RbYI3 (P63/m) | r2SCAN+rVV10 | unit cell volume: 411.5 Å³ | number of atoms in the cell: 10 | volume per atom: 41.15 Å³
AlW (Cmmm, no. 65) | rev-vdW-DF2 | unit cell volume (Z = 2): 61.33 Å³
Ge7Si3 (Imm2) | LDA | unit cell volume (20 atoms): 421.4 Å³
PtEu (P63/mmc, no. 194) | r2SCAN | unit cell volume (4 atoms): 102.6 Å³ | volume per atom: 25.64 Å³
GaCu2Ni3 (P2/m, no. 10) | HSEsol | unit cell volume: 65.78 Å³ | number of formula units Z: 1 | volume per atom: 10.96 Å³
zinc-blende TiC (F-43m, no. 216) | SevenNet-l3i5 (machine-learned potential) | unit cell volume (8 atoms): 105.9 Å³
SbAuPdSn (P3m1) | PBE | unit cell volume (4 atoms): 89.58 Å³ | volume per atom: 22.40 Å³
Cu2Se3 (Immm, no. 71) | MACE-MPA-0 (machine-learned potential) | unit cell volume: 199.4 Å³ | number of atoms in the cell: 10